First-principles data

With PBEsol+DMFT, we obtain for CoHf₄Zn [P4/mmm, tetragonal] an electronic heat capacity coefficient γ of 15.636 mJ/(mol K²).

Calculations on Au₂PdSr₈ [C2/m, monoclinic] with DFT-r2SCAN yield an energy above hull of 21 meV/atom, a cohesive energy of 2.74 eV/atom, a states at Fermi level of 0.65 per eV per atom, an unenhanced Sommerfeld coefficient of 16.8 mJ/(mol K²), a density of 4.29 g/cm³ and a formation energy with spin-orbit coupling of -0.439 eV/atom.